Simulation summary

Calculations on SnCuCsSe3 in C2/c, #15 with r²SCAN+rVV10 yield a M_tot of 0.00 μB per formula unit.

With PBEsol, we obtain for Hf7SrLiO16 in P1, #1 (remark: the magnetic order is undecided) a M_tot of 0.84 μB per formula unit.

With r2SCAN, we obtain for Pa2CBi in R-3m, #166 a M_tot of 0.00 μB per formula unit.

Calculations on Sr2Ga2TaSbO10 in P-1 with r2SCAN yield a M_tot of 0.00 μB per formula unit.

With r2SCAN, we obtain for MnNaAsO4 in I-4, #82 (remark: another spin order may be lower) a M_tot of 5.00 μB per formula unit.

Calculations on CrLiPBr in P3m1, #156 with PBE (remark: another spin order may be lower) yield a M_tot of 3.0 μB per formula unit.

With r2SCAN, we obtain for Zr6O2N5 in R-3m, #166 a M_tot of 0.00 μB per formula unit.

With r2SCAN, we obtain for RbPbI3 in Pnma a M_tot of 0.00 μB per formula unit.